Calculated properties

Within r2SCAN+rVV10, LaMnSbTe in P4/nmm, No. 129 is found to have a net moment of 0.00 μB per formula unit.